Calculated properties

| Formula | Space group | Method | Result |
|---|---|---|---|
| CoSc | Cmcm | r2SCAN meta-GGA | cell volume V (8 atoms) 136.6 Å³ |
| NaNbO2 | P63/mmc | optB88-vdW | cell volume V 89.01 Å³; number of atoms in the cell 8; volume per atom 11.13 Å³ |
| Ni4DyB | P6/mmm | DFT (PBE) | cell volume V 148.1 Å³; number of formula units Z 2 |
| GaZnFe | P-3m1 | r2SCAN meta-GGA | cell volume V 80.70 Å³; number of atoms in the cell 6 |
| CoVAsO6 | Cc | SevenNet-l3i5 (machine-learned potential) | cell volume V 495.5 Å³; number of formula units Z 4 |
| NbScSe4 | P1 | r²SCAN+rVV10 | cell volume V 1721 Å³; number of atoms in the cell 72 |
| Sn2S2SeTe | Cm | r²SCAN+rVV10 | cell volume V 316.4 Å³; number of formula units Z 2 |
| CdHg4S5 | I-4m2 | DFT (PBEsol) | cell volume V (20 atoms) 504.6 Å³; volume per atom 25.23 Å³ |
| GeTe3 | P4/mmm | MACE-MPA-0 (machine-learned potential) | cell volume V (Z = 1) 120.4 Å³; volume per atom 30.10 Å³ |
| AuPt5 | P4/mmm | EAM (force field) | cell volume V (6 atoms) 96.22 Å³ |
| cubic BaSnO3 | Pm-3m | PBE+D3(BJ) | cell volume V 73.72 Å³; number of atoms in the cell 5; volume per atom 14.74 Å³ |
| MgCdZn2O4 | P3m1 | DFT (PBEsol) | cell volume V 103.1 Å³; number of atoms in the cell 8; volume per atom 12.88 Å³ |
| CaCuSnO4 | I4mm | DFT (PBEsol) | cell volume V 163.1 Å³; number of formula units Z 2 |
| PtCo3Si4 | R3 | DFT-LDA | cell volume V (hexagonal axes, Z = 3) 271.1 Å³ |
| C20H8N2S4 | P2_1 | rVV10 | cell volume V 802.9 Å³; number of formula units Z 2 |
| B2 AlSc | Pm-3m | SevenNet-0 (machine-learned potential) | cell volume V 38.72 Å³; number of formula units Z 1; volume per atom 19.36 Å³ |